DFT results

[r²SCAN] ZnCaSrO₃ (Cmcm, no. 63): cell volume = 367.0 Å³, number of atoms in the cell = 24
[r²SCAN] SnPtCa₂ (Cmc2₁, no. 36): volume of the conventional unit cell (Z = 4) = 403.3 Å³